r2SCAN meta-GGA run on Ga4 In1 P2 Sb3 (space group R3m), at 2 GPa finished: lowest zone-center optical phonon frequency (negative if imaginary) = 34.47 1/cm
HSE06 hybrid DFT run on C10H12N2O8S2 (space group P-1) finished: calculated band-gap energy = 5.06 eV
r2SCAN with HSE06 band edges run on calcium magnesium nitride CaMg2N2 (space group P-3m1), Nd substituting for Ca (Nd_Ca), in the growth that favours it most (remark: further charges may be stable) finished: formation energy in the +1 charge state with the Fermi level at the valence band maximum = -1.47 eV, formation energy in the -1 charge state with the Fermi level at the valence band maximum = 5.07 eV
r2SCAN meta-GGA run on plutonium osmium silicide Pu2Os3Si (space group R-3m) finished: optical dielectric constant (real part, 633 nm) = -6.1, dielectric loss factor ε″ at 633 nm wavelength = 30
GGA-PBEsol run on CdInGaSe2Te2 (space group C2), at 4 GPa (remark: without LO-TO splitting) finished: highest Γ-point phonon frequency = 248 1/cm
HSE06 + spin-orbit coupling run on Cd1 S1 Se1 Zn1 (space group P3m1) finished: S_undoped(900 K) = -603 μV/K
r2SCAN+rVV10 run on TlAgTeO3 (space group Iba2) (remark: without LO-TO splitting) finished: highest Γ-point phonon frequency = 727 1/cm
GGA-PBEsol run on MnCoPd2 intermetallic (space group C2/m), on the lattice of MnCoNi2 (remark: doubtful) finished: N(E) within ~0.2 eV of E_F = 1.361 states/eV per atom, average v_F = 2.970 10⁵ m/s, spin polarization near E_F = 27.59 %, maximum atom-resolved spin moment = 1.298 μ_B
r2SCAN meta-GGA run on kesterite Ag2ZnGeS4 (space group I-4) finished: n-type DOS effective mass = 0.19 m_0, electron effective density of states (Nc) at 300 K = 2.1e+18 per cm³, energy distance from the lowest conduction band to the next = 1.50 eV, effective hole mass = 1.1 m_0, hole density-of-states effective mass = 1.6 m_0, effective density of states for holes at T = 300 K = 4.9e+19 per cm³
MS2 run on PbHfN2 (space group P4/nmm), on the lattice of BaHfN2 finished: directional harmonic mean hole mass ⟨1/m_h*⟩⁻¹ = 0.279 m_0
r2SCAN+rVV10 run on Fm-3m Au(111) with a Pm-3m HoMg(110) overlayer, fit 2 finished: work of separation W_sep = 3.21 J m-2, d_min (film–substrate) = 2.66 angstrom, contact potential V_c = -1.44 eV
DFT-LDA run on B2 LiPd, +1% biaxial strain in the (111) plane finished: lowest zone-center optical phonon frequency (negative if imaginary) = 394.9 1/cm